Calculated properties

Calculations on AgYCaSe₂S (Cmcm) with HSE yield a calculated energy band gap of 2.22 eV. Calculations on the zinc indium chromium sulfide Zn₂InCr₃S₈ (R3̄m) with r2SCAN shifted to the HSE06 gap yield a refractive index n (λ → ∞) of 2.70, an ion-clamped dielectric constant of 7.28, an index of refraction at 589 nm of 2.95, an optical anisotropy Δn in the long-wavelength limit of 0.032, a birefringence Δn at 589 nm of 0.044 and a direct-transition absorption onset at α = 1 × 10⁴ cm⁻¹ of 2.73 eV. Calculations on Hf2Ni9Al (P4/mmm) with r²SCAN yield a total spin magnetic moment with spin-orbit coupling of 0.50 μB per formula unit. Calculations on AlInAsSb (Pmm2) with AK13 yield a calculated energy band gap of 1.04 eV. Calculations on delafossite PtCoO₂(0001)/rhombohedral MnTiO₃(0001) with r2SCAN+rVV10 (remark: this method failed a lab check: work of separation) yield an interfacial work of separation of 2.96 J m⁻². Calculations on tetragonal ZnGeP₂(100) with a body-centered cubic Na(110) overlayer with r2SCAN+rVV10 with HSE06 band edges (remark: this method failed a lab check: a barrier's change between two metals on one substrate) yield an Ec − EF at the interface of 0.82 eV and an EF − Ev at the interface of 1.05 eV. With r2SCAN on a learned potential's paths, we obtain for N migration by the vacancy mechanism in Ta2N (P-31m) (path: the easiest) an Em of 2.92 eV. With r²SCAN, we obtain for CaIn2O4 (Cmcm) (at 300 K) a phonon frequency below which 50% of the heat is carried of 73 cm^-1 and a phonon frequency below which 90% of the heat is carried of 228 cm^-1. With r2SCAN+rVV10, we obtain for BaLaCuSe3 (Cmcm) an electric field gradient Vzz at Ba of -3.34 ×10²¹ V/m², a ηQ(Ba) of 1, an absolute value of the nuclear quadrupole coupling constant of barium of 19.0 MHz, a position of the highest-frequency peak in the barium NQR spectrum of 11.0 MHz, an electric field gradient Vzz at La of 2.78 ×10²¹ V/m² and a ηQ(La) of 0.42. Calculations on the sodium lithium oxide Na₃LiO₂ (P4̄m2) with BLYP yield a volume of 13.3 Å3/atom. With r²SCAN, we obtain for the calcium silver oxide Ca₃AgO₄ (Pm3̄m) a shear modulus G of 69.6 GPa, a Young's modulus of 175 GPa, a negative ratio of transverse to axial strain of 0.26, a ρ of 4.54 g cm⁻³, a K of 122 GPa and an A^U of 0.06. Calculations on the lanthanum copper aluminum silicide La₂Cu₄AlSi₃ (P4̄m2) with r²SCAN yield an incompressibility of 108 GPa.